Q: What does r2SCAN meta-GGA give for RuB (ruthenium monoboride) [#187]?
A: The computed band gap is 0.00 eV.

Task: estimate the r2SCAN meta-GGA result for Co₂₅Ni₄ [#217].
Answer: logarithmic volume derivative of the magnetic moment 0.59 and bulk modulus under hydrostatic loading 209 GPa

Q: What does HSE06 hybrid DFT give for a Be–C defect pair (BeAl–CAs) in AlAs (aluminum arsenide) (remark: Be_Al–C_As(0) may not be converged)?
A: The complex binding energy for (Be_Al–C_As)⁰ from Be_Al⁻ + C_As⁻ + 2 h⁺ (positive if bound) is -0.24 eV.

Q: What does EV93 give for FePd₄Ni₄ [#12] (+2% biaxial strain in the (100) plane)?
A: The density of electronic states g(E) within roughly 0.2 eV on either side of the Fermi level is 1.133 states/eV per atom, the spin polarization P close to the Fermi level is -76.52 % and the maximum spin magnetic moment on a single atom is 3.197 μB.

Task: estimate the DFT (PBEsol) result for Hf₂RuCu [#225] (+0.8% uniaxial strain along [110]).
Answer: volume per atom 16.6 Å3/atom

Q: What does r2SCAN meta-GGA give for La₅PdAu₂ [#55]?
A: The main component V_zz of the EFG tensor at Pd is -8.03 ×10²¹ V/m², the asymmetry parameter of the electric field gradient at Pd is 0.23, the Pd NQCC (absolute value) is 128 MHz and the highest zero-field quadrupole resonance frequency of the Pd nuclei is 38.1 MHz.

Task: estimate the r2SCAN meta-GGA result for La₃Ga₄Ge₄ [#10].
Answer: C11 110 GPa, C12 41.2 GPa, C13 33.1 GPa, C22 151 GPa, C23 38.5 GPa and C33 134 GPa

Task: estimate the MACE-MPA-0 (machine-learned potential) result for NbFe₄Pd [#216].
Answer: volume per atom 13.2 Å3/atom

Task: estimate the r2SCAN+rVV10 result for a cubic HoTl(100)/monoclinic Ni₃Sn₄(001) stack.
Answer: ideal work of separation (W_sep) 2.82 J/m^2, smallest cross-interface atomic separation 2.47 Å and CPD -1.03 eV

Task: estimate the HISS result for Sc₅Cu₄Al [#123] (+1.5% uniaxial strain along [100]).
Answer: density of electronic states g(E) within roughly 0.2 eV on either side of the Fermi level 0.494 states/eV per atom

Q: What does PBEsol+DMFT give for the (11-20) surface of SrCuO6I [P312] (7.7 Å film)?
A: The largest long-lived d-shell local moment in the paramagnetic state is 0.944 μB and the instantaneous d-shell moment (maximum over sites) is 0.980 μB.

Q: What does r2SCAN meta-GGA give for Ba₂Cu₁₂Zn₅ [#166]?
A: The interband ε_2 at 0.5 eV is 128, the interband ε_2 at 0.75 eV is 71, the interband ε_2 at 1 eV is 49, the interband ε_2 at 1.25 eV is 32, the interband ε_2 at 1.5 eV is 22 and the interband ε_2 at 2 eV is 11.

Q: What does r2SCAN+U+rVV10 give for LiCoCl₃ [#11]?
A: The nearest-neighbour Co–Cl distance is 2.25 Å and the nearest-neighbour Li–Cl distance is 2.41 Å.

Task: estimate the HSE06 hybrid DFT result for SnZrSi₂O₇ [#5] (on the lattice of SnZrGe2O7).
Answer: computed minimum direct band gap 4.225 eV

Task: estimate the r2SCAN meta-GGA result for Y₄Ti₃GeO₁₄ [#166].
Answer: nearest-neighbour Ge–O distance 1.90 Å, nearest-neighbour Ti–O distance 1.96 Å and nearest-neighbour Y–O distance 2.18 Å

Q: What does r2SCAN meta-GGA give for BaPd(PO₄)₂ [#12] (at 300 K)?
A: The median group speed of heat-carrying modes in the direction of poorest heat conduction is 1.8 km s⁻¹.

Q: What does r2SCAN+SOC give for mobile electrons in CsClO₃ (cesium chlorate) [#160]?
A: The absolute Seebeck coefficient S(T = 300 K) at doping level N = 1e+18 cm⁻³ is -598 μV/K, the absolute Seebeck coefficient S(T = 300 K) at doping level N = 1e+19 cm⁻³ is -401 μV/K, the absolute Seebeck coefficient S(T = 300 K) at doping level N = 1e+20 cm⁻³ is -217 μV/K and the absolute Seebeck coefficient S(T = 300 K) at doping level N = 1e+21 cm⁻³ is -77 μV/K.

Q: What does r2SCAN meta-GGA give for SrInF₅ [#15]?
A: The vibrational free energy F_vib at T = 50 K is 47 meV atom⁻¹, the vibrational free energy F_vib at T = 100 K is 45 meV atom⁻¹, the vibrational free energy F_vib at T = 200 K is 32 meV atom⁻¹, the vibrational free energy F_vib at T = 298 K is 11 meV atom⁻¹, the vibrational free energy F_vib at T = 600 K is -95 meV atom⁻¹ and the vibrational free energy F_vib at T = 1000 K is -294 meV atom⁻¹.

Task: estimate the HSE06 hybrid DFT result for TlMoHBr₆ [#5].
Answer: computed lowest direct bandgap 1.17 eV

Q: What does r2SCAN meta-GGA give for Cr₂GeN [#166]?
A: The main component V_zz of the EFG tensor at Cr is 1.08 ×10²¹ V/m², the asymmetry parameter of the electric field gradient at Cr is 0.78, the Cr NQCC (absolute value) is 3.92 MHz, the highest zero-field quadrupole resonance frequency of the Cr nuclei is 2.15 MHz, the main component V_zz of the EFG tensor at Ge is -17.8 ×10²¹ V/m² and the asymmetry parameter of the electric field gradient at Ge is 0.02.

Q: What does r2SCAN+rVV10 shifted to the HSE06 gap give for K₃AgSn₃Se₈ [#125]?
A: The computed onset–gap separation (E_onset − E_gap) is 0.26 eV, the direct absorption onset at α = 10 μm⁻¹ is 2.48 eV, the α_direct at λ = 589 nm is 0.11 per μm and the ideal solar cell efficiency for a 0.5 μm thick absorber with direct absorption only is 15.0 %.

Q: What does r2SCAN meta-GGA give for a sheet of WMo2S6 (+1.5% biaxial strain in its plane)?
A: The computed band gap is 1.28 eV.

Q: What does r2SCAN+SOC give for PrNiSi [#129] (remark: 4f moments left out)?
A: The density of electronic states g(E) within roughly 0.2 eV on either side of the Fermi level is 0.862 states/eV per atom and the maximum spin magnetic moment on a single atom is 0.005 μB.

Q: What does r2SCAN meta-GGA give for Sr2Ni3PdSn4 [P-4m2]?
A: The CIELAB lightness L* is 77, the CIELAB red-green coordinate a* is 4, the CIELAB b* is 9 and the C*_ab is 10.